Calculated properties

r²SCAN+rVV10 run on monoclinic Al2InSe6Sn (C2/c) finished: electrons per atom (filled shells, Sn 5p) = 1.9, electrons per atom (filled shells, Se 4p) = 4.6, band centre from the Fermi level (filled shells, Se 4p) = -3.22 eV